Simulation summary

[HISS] orthorhombic Nb3VRh4In2 in Amm2, No. 38: computed band-gap energy = 0.00 eV
[r²SCAN] hexagonal AlB2 in P6/mmm, No. 191: computed band-gap energy = 0.00 eV